Hf3InB (Pm-3m) by r²SCAN → unit-cell volume (5 atoms) 96.35 Å³, volume per atom 19.27 Å³
Zr2NbMoC4 (R3m) by optB88-vdW → conventional cell volume (hexagonal axes) 284.7 Å³, number of formula units Z 3
Ca2Ni2Al (Immm, #71) by MACE-MPA-0 (machine-learned potential) → unit-cell volume (10 atoms) 200.7 Å³
rock-salt HfN (Fm-3m) by BEEF-vdW → unit cell volume 94.24 Å³, number of atoms in the cell 8, volume per atom 11.78 Å³
Ni2AlSiGe2 (P1, #1) by GGA-PBEsol → unit-cell volume 165.0 Å³, number of formula units Z 2
Mg2HfTiO6 (R3, #146) by r²SCAN → unit-cell volume (hexagonal axes) 324.9 Å³, number of formula units Z 3
PtSiCSn (P3m1, #156) by r²SCAN → cell volume (8 atoms) 131.1 Å³, volume per atom 16.38 Å³
NaHF2 (R-3m, #166) by r2SCAN+D3(BJ) → unit cell volume (hexagonal axes) 137.8 Å³, number of atoms in the cell 12
KZnInCl6 (P312, #149) by GGA-PBEsol → conventional cell volume (Z = 1) 245.7 Å³, volume per atom 27.30 Å³
YInS3 (P21/m, #11) by HSEsol → cell volume V 270.3 Å³, number of formula units Z 2
PbSeF6 (R-3, #148) by r²SCAN → cell volume V (hexagonal axes, Z = 3) 321.1 Å³
Zr2Nb2Cr6CoNi (P2/m) by HSE → unit cell volume (Z = 1) 165.6 Å³, volume per atom 13.80 Å³
RaAu2F8 (I-4) by r²SCAN → unit cell volume (Z = 4) 750.2 Å³
CaPdVO5 (P-1, #2) by r²SCAN → unit-cell volume 203.2 Å³, number of formula units Z 2, volume per atom 12.70 Å³
NbTe3 (P21/m, #11) by rev-vdW-DF2 → cell volume V (8 atoms) 217.1 Å³, volume per atom 27.14 Å³
UCu4Al8 (I4/mmm) by PET-OMat-S (machine-learned potential) → unit cell volume 397.4 Å³, number of atoms in the cell 26, volume per atom 15.28 Å³